HfAu4Ga (Cmmm) by PBEsol → volume of the unit cell 207.4 Å³, number of atoms in the cell 12
SrGaSiH (P3m1) by PBE → volume of the unit cell (4 atoms) 76.88 Å³
Ge2SbGaSe5 (P3m1) by rVV10 → volume of the unit cell (Z = 1) 221.8 Å³
Zr6O (P-31c) by r2SCAN → volume of the unit cell (Z = 2) 286.0 Å³
Hf2MoRu (P4/mmm) by r2SCAN → volume of the unit cell (4 atoms) 69.95 Å³
AlB2-type zirconium diboride by r2SCAN+rVV10 → volume of the unit cell 30.76 Å³, number of formula units Z 1, volume per atom 10.25 Å³
LaLuY2O6 (P3m1) by MACE-MPA-0 (machine-learned potential) → volume of the unit cell (10 atoms) 142.2 Å³, volume per atom 14.22 Å³
Ge2TeS (R3m) by PBE → volume of the unit cell (hexagonal axes) 294.8 Å³, number of formula units Z 3
VO2 (I41/amd) by SevenNet-l3i5 (machine-learned potential) → volume of the unit cell 138.0 Å³, number of formula units Z 4
cesium bismuthide (Fm-3m) by PBE → volume of the unit cell 858.7 Å³, number of atoms in the cell 16, volume per atom 53.67 Å³
TiAu3 (Pm-3m) by MACE-MPA-0 (machine-learned potential) → volume of the unit cell 71.09 Å³, number of atoms in the cell 4
silicon ditelluride (P21/c) by PBEsol (remark: doubtful: it relaxed to a cell whose proportions differ from the given one's by over 8%) → volume of the unit cell 1133 Å³, number of atoms in the cell 36